{"compound": "C15 ZrV2", "method": "SCAN", "enthalpy of formation [eV atom⁻¹]": 0.05}
{"compound": "rhombohedral SrAcAsSe", "space_group": "R3m, No. 160", "method": "r2SCAN+rVV10", "theoretical energy gap [eV]": 1.21}
{"compound": "triclinic C6H12CaO12S2", "space_group": "P-1, No. 2", "method": "HSE06", "theoretical smallest direct gap [eV]": 5.15, "theoretical band gap with SOC [eV]": 5.11}
{"compound": "NbMo", "space_group": "Fd-3m", "system": "(211) surface", "method": "r²SCAN", "E_surf [J/m2]": 2.93}
{"compound": "orthorhombic Ti4CuN2", "space_group": "Cmcm, No. 63", "method": "r²SCAN", "absorptive part of the interband relative permittivity at 0.5 eV": 47, "absorptive part of the interband relative permittivity at 0.75 eV": 51, "absorptive part of the interband relative permittivity at 1 eV": 32, "absorptive part of the interband relative permittivity at 1.25 eV": 27, "absorptive part of the interband relative permittivity at 1.5 eV": 25, "absorptive part of the interband relative permittivity at 2 eV": 19}
{"compound": "tetragonal Hg3SeTe2", "space_group": "I-4m2, No. 119", "system": "uniaxial strain ∥ [100]: -0.75%", "method": "r²SCAN", "strain energy [meV per atom]": 0.209, "uniaxial stress σ (positive in tension) [GPa]": -0.280}
{"compound": "tetragonal Sc2AuZn", "space_group": "P4/mmm, No. 123", "system": "(110) facet, outermost layer 2 Sc, subsurface AuZn", "method": "r²SCAN", "electron work function [eV]": 3.43}
{"compound": "tetragonal MgHgSi2As4", "space_group": "I-4, No. 82", "system": "conduction-band electrons", "method": "r2SCAN + spin-orbit coupling", "(PF/τ)_max (300 K, abs(S) ≥ 100 μV/K) [×10¹⁰ W/(m K² s)]": 3.2, "(PF/τ)_max (600 K, abs(S) ≥ 100 μV/K) [×10¹⁰ W/(m K² s)]": 14, "(PF/τ)_max (900 K, abs(S) ≥ 100 μV/K) [×10¹⁰ W/(m K² s)]": 32}